Simulation summary

* tetragonal NaBiCr2O8 in I-4m2: r2SCAN cell volume (24 atoms) 330.7 Å³
* monoclinic ordered WSe1.75Te0.25 in Cm: PET-OMat-S+D3(BJ) (machine-learned potential) cell volume (24 atoms) 494.8 Å³
* rhombohedral Cu3NbSe3S in R3m: PBE cell volume (hexagonal axes) 549.6 Å³, number of formula units Z 3
* triclinic Rb2Sb2OSe3 in P1: PBEsol cell volume (8 atoms) 262.4 Å³